Calculated properties

Ca2TiSnSi2O10 [P-1]
functional: r2SCAN meta-GGA
E_hull: 1 meV per atom
cohesive energy of the solid: 6.15 eV per atom
volumetric mass density: 4.05 g/cm^3
formation energy per atom including spin-orbit coupling: -3.035 eV per atom

Nb3N [Pnma]
functional: PBEsol+DMFT at 600 K with a fixed double counting
percentage of magnetic-ion-derived states at the poorer edge of the DMFT gap E_g, reported as 0 if E_g is zero or set by a wide band: 0.00 %

Gd2AsCl2 [P-3m1, trigonal]
functional: r²SCAN+rVV10
average Bader charge of Gd: 1.72 e
average Bader charge of As: -1.86 e
average Bader charge of Cl: -0.79 e

thallium platinum sulfide TlPt2S3 [P-3m1, trigonal], valence-band holes
functional: r²SCAN+SOC
remark: The undoped crystal's own electrons and holes change the coefficient by 10 μV/K or more up to 10¹⁹ per cm³ at 900 K, and the second set's often at heavier doping and lower temperature too. Those values hang on the gap, and on giving electrons and holes the same relaxation time. r2SCAN usually makes a gap too narrow. HSE06 gives these bands a gap of 1.51 eV
thermoelectric power at 600 K and a carrier density of 1e+18 cm⁻³: 693 uV/K
thermoelectric power at 600 K and a carrier density of 1e+19 cm⁻³: 495 uV/K
thermoelectric power at 600 K and a carrier density of 1e+20 cm⁻³: 302 uV/K
thermoelectric power at 600 K and a carrier density of 1e+21 cm⁻³: 128 uV/K